DFT results

orthorhombic Y3AlSe6 (Cmc21) by r2SCAN+rVV10 shifted to the HSE06 gap => calculated onset above band gap 0.20 eV, onset of direct absorption at 10 per μm 3.50 eV, direct absorption at 589 nm 0.00 per μm, efficiency of an ideal solar cell 0.5 μm thick by direct absorption 6.9 %
La3BeSbS7 (P63) by r2SCAN shifted to the HSE06 gap => calculated onset above band gap 0.44 eV, onset of direct absorption at 10 per μm 2.96 eV, direct absorption at 589 nm 0.00 per μm, efficiency of an ideal solar cell 0.5 μm thick by direct absorption 9.2 %
rhombohedral InGaAsP (R3m) by r2SCAN+rVV10 shifted to the HSE06 gap => calculated onset above band gap 0.10 eV, onset of direct absorption at 10 per μm 2.46 eV, direct absorption at 589 nm 4.5 per μm, efficiency of an ideal solar cell 0.5 μm thick by direct absorption 19.9 %
Cs4K2BiP (P-6m2) by r2SCAN+rVV10 shifted to the HSE06 gap => calculated onset above band gap 0.38 eV, onset of direct absorption at 10 per μm 1.62 eV, direct absorption at 589 nm 34 per μm, efficiency of an ideal solar cell 0.5 μm thick by direct absorption 13.5 %